| compound | space group | functional | result |
|---|---|---|---|
| Y3Mg3RhPtCu | No. 174 | DFT (r2SCAN) | EFG Vzz (Y) 4.14 ×10²¹ V/m²; EFG asymmetry parameter η at the Y site 0.63; EFG Vzz (Mg) -0.40 ×10²¹ V/m²; EFG asymmetry parameter η at the Mg site 0.22; abs(CQ) for Mg 1.92 MHz; highest ν_NQR(Mg) 0.571 MHz |
| Ca2BiSb2 | No. 71 | DFT (r2SCAN) | atomic volume 30.5 Å^3/atom |